Ca-Au-Al compound CaAu₂Al (#194) by PBEsol+D3(BJ) → density of states within about 0.2 eV of the Fermi energy 0.360 states/eV per atom
Ta-Ni-Cu compound TaNiCu₄ (#216) by HSE06 → density of states within about 0.2 eV of the Fermi energy 0.448 states/eV per atom, G_Hill 72.81 GPa, Young's modulus E in the Hill approximation 192.3 GPa, C11 281.8 GPa, C12 127.1 GPa, C44 69.92 GPa
Hg-In-Bi compound Hg₂InBi₅ (#8) by BEEF-vdW → density of states within about 0.2 eV of the Fermi energy 0.472 states/eV per atom
TiNi2Pt (P4/mmm), -3% biaxial strain in the (001) plane by optB88-vdW (remark: doubtful: the average over energy may be far from the value at the Fermi level itself, and can even change the other way) → density of states within about 0.2 eV of the Fermi energy 0.242 states/eV per atom
Zr-Hf-Ru compound ZrHfRu (#107) by PBEsol → density of states within about 0.2 eV of the Fermi energy 0.959 states/eV per atom, mean Fermi velocity ⟨v_F⟩ 3.244 10⁵ m/s, G_Hill 70.90 GPa, Young's modulus E in the Hill approximation 184.6 GPa, C11 281.3 GPa, C12 101.4 GPa
barium zinc bismuth antimonide (BaZnBiSb) (#139) by r2SCAN → density of states within about 0.2 eV of the Fermi energy 0.178 states/eV per atom, G_Hill 22.64 GPa, Young's modulus E in the Hill approximation 56.88 GPa, C11 78.57 GPa, C12 30.39 GPa, C13 22.81 GPa
LaPd2SbP (P4/nmm), (100) surface, 6.7 Å film by LDA (remark: doubtful) → density of states within about 0.2 eV of the Fermi energy 0.468 states/eV per atom
Rh-Pt-Ni compound RhPtNi₂ (#99), (110)-oriented surface, film thickness 5.7 Å by r2SCAN → density of states within about 0.2 eV of the Fermi energy 1.270 states/eV per atom, spin polarization around the Fermi energy -40.23 %, largest single-site spin moment (m_max) 0.903 Bohr magnetons
Ti-Pt-Ag compound Ti₆PtAg (#200) by mBEEF (remark: doubtful: the average over energy may be far from the value at the Fermi level itself, and can even change the other way) → density of states within about 0.2 eV of the Fermi energy 1.096 states/eV per atom
Ru-Al compound Ru₂Al₃ (#139) by rSCAN → density of states within about 0.2 eV of the Fermi energy 0.245 states/eV per atom
palladium nickel silicide (PdNiSi) (#129), fixed PdNiGe cell by HSE06 → density of states within about 0.2 eV of the Fermi energy 0.120 states/eV per atom
copper silicide (Cu₇Si) (#225) by HSE12s (remark: doubtful: the k-mesh, or the interpolation on it, may be too coarse) → density of states within about 0.2 eV of the Fermi energy 0.221 states/eV per atom
YFeB (P4/nmm), at 4 GPa by PBEsol → density of states within about 0.2 eV of the Fermi energy 1.015 states/eV per atom, spin polarization around the Fermi energy -21.99 %, largest single-site spin moment (m_max) 0.860 Bohr magnetons, E_MAE (easy axis > 0) 0.025 meV atom⁻¹, K_u 0.269 MJ/m³, orbital part of the moment on the most strongly magnetic element 0.024 Bohr magnetons
strontium zinc platinum germanide (SrZn₂PtGe) (#107), fixed SrMg₂PtGe cell by LDA → density of states within about 0.2 eV of the Fermi energy 0.498 states/eV per atom
WMoGeSi3 (P4mm), +0.75% biaxial strain in the (001) plane by LDA → density of states within about 0.2 eV of the Fermi energy 0.112 states/eV per atom
MnPtCo3Ni3 (Amm2), +1.5% biaxial strain in the (010) plane by r2SCAN → density of states within about 0.2 eV of the Fermi energy 0.705 states/eV per atom, spin polarization around the Fermi energy -56.65 %, largest single-site spin moment (m_max) 3.551 Bohr magnetons